With MACE-MPA-0 (machine-learned potential), we obtain for SrSbS$_4$ (P-1) a unit cell volume (Z = 2) of 323.1 Å³.
Calculations on WMo$_3$Se$_7$Te (P3m1) with PBE+D3(BJ) yield a conventional cell volume of 243.7 Å³, a number of atoms in the cell of 12 and a volume per atom of 20.31 Å³.
Calculations on half-Heusler ScNiSb with PET-OMat-S (machine-learned potential) yield a cell volume of 227.4 Å³, a number of atoms in the cell of 12 and a volume per atom of 18.95 Å³.
Calculations on Y$_5$Rh$_2$Bi (I4/mcm) with r²SCAN yield a conventional cell volume (Z = 4) of 828.8 Å³.
With r²SCAN+rVV10, we obtain for Th$_5$As$_4$Se (Immm) a unit cell volume of 534.4 Å³ and a number of atoms in the cell of 20.
Calculations on La$_2$Ag$_4$TlCd (P4/mmm) with PBE yield a volume of the unit cell (Z = 1) of 193.2 Å³.
Calculations on Cu3In2 (C2/m) with PET-OMAD-S (machine-learned potential) yield a cell volume V of 314.9 Å³ and a number of atoms in the cell of 20.
With r²SCAN, we obtain for YAu3 (Pmmn) a cell volume V (Z = 2) of 158.9 Å³.
With PBEsol, we obtain for BaAgSb (I4$_1$md) a unit-cell volume of 368.3 Å³, a number of formula units Z of 4 and a volume per atom of 30.69 Å³.
Calculations on SrFeRhAs$_2$ (I-4m2) with r²SCAN yield a unit cell volume of 191.3 Å³, a number of atoms in the cell of 10 and a volume per atom of 19.13 Å³.
Calculations on ZnAlSbTe (Pmn21) with r²SCAN yield a conventional cell volume (Z = 2) of 232.2 Å³.
With r²SCAN+rVV10, we obtain for C$_{13}$H$_{14}$MnNO$_3$ (C2) a volume of the unit cell (Z = 4) of 1158 Å³.